crystal; space group; theory; result
TaCrZn; R-3m; r²SCAN; "convex hull distance ΔE_hull 96 meV per atom; E_coh per atom 4.31 eV atom⁻¹; D(E_F) 0.58 per eV per atom; bare linear specific-heat coefficient γ_b 4.08 mJ/(mol K²); D_calc 11.49 g cm⁻³; formation energy with SOC -0.003 eV atom⁻¹"
Ba2UNbO6; C2/m; r2SCAN+U; "convex hull distance ΔE_hull 51 meV per atom; D(E_F) 0.27 per eV per atom; bare linear specific-heat coefficient γ_b 6.3 mJ/(mol K²); D_calc 7.45 g cm⁻³; total DOS at the Fermi energy calculated with SOC 0.27 per eV per atom"
tetragonal Sr₂PdZn₄Ga₃; P4̄m2; r²SCAN; "convex hull distance ΔE_hull 44 meV per atom; E_coh per atom 2.65 eV atom⁻¹; D(E_F) 0.36 per eV per atom; bare linear specific-heat coefficient γ_b 8.5 mJ/(mol K²); D_calc 6.24 g cm⁻³"
orthorhombic C₅H₅BF₄KNO; Pbcm; r2SCAN+rVV10; "50 K vibrational entropy 41 J/(mol K); 100 K vibrational entropy 101 J/(mol K); 200 K vibrational entropy 198 J/(mol K); 298 K vibrational entropy 277 J/(mol K); 600 K vibrational entropy 468 J/(mol K); 1000 K vibrational entropy 646 J/(mol K)"